First-principles data

## LaPt (R-3), no spin
r2SCAN results
volume per atom: 25.9 Å3/atom

## hexagonal SrAlSn (P6_3mc)
r2SCAN results
density: 4.38 g/cc
ΔE vs. competing phases: 34 meV/atom
cohesive energy of the solid: 3.38 eV atom⁻¹
total density of states (TDOS) at EF: 0.39 per eV per atom